Simulation summary

At the r2SCAN level, Pa2ZnAl3 [P63/mmc, #194] shows a Pa magnetic moment of 0.45 Bohr magnetons.

At the r2SCAN level, CoNiPd14 [Amm2, #38] shows a Co magnetic moment of 2.37 Bohr magnetons and a Ni magnetic moment of 1.22 Bohr magnetons.

At the r²SCAN+U+rVV10 level, Rb2CrCl4 [Cmce] shows a Cr magnetic moment of 3.46 Bohr magnetons. As measured, Rb2CrCl4 (K2NiF4 type, I4/mmm) has an ordered moment of 3.8 μB (for Cr, 4.3 K, neutron scattering).

According to r²SCAN+U, CsScPuBr6 [P312, #149] has a Sc magnetic moment of 0.26 Bohr magnetons and a Pu magnetic moment of 5.31 Bohr magnetons.

At the r2SCAN level, Mn23B2C4 [Imm2, #44] shows a B magnetic moment of 0.06 Bohr magnetons.

According to r2SCAN, Ni5Pt4Cu4 [I4/m, #87] has a Pt magnetic moment of 0.22 Bohr magnetons.

At the r2SCAN level, Mn2FeAl3 [P4/mmm, #123] shows a Mn magnetic moment of 2.83 Bohr magnetons and a Fe magnetic moment of -2.61 Bohr magnetons.

At the r2SCAN level, CaTi2S4 [C2/m, #12] shows a Ti magnetic moment of 0.74 Bohr magnetons.

According to r²SCAN+U, RaVF6 [C2/m, #12] has a V magnetic moment of 0.78 Bohr magnetons.

At the r2SCAN level, Y8PdAg2 [C2/m, #12] shows a Pd magnetic moment of 0.07 Bohr magnetons.

According to r²SCAN+rVV10, Tl2PaI4Br2 [C2/m, #12] has a Pa magnetic moment of 0.97 Bohr magnetons.

According to r²SCAN+U, Ag2MnO2(PO4) [C2/m, #12] has an Ag magnetic moment of -0.21 Bohr magnetons and a Mn magnetic moment of 2.57 Bohr magnetons.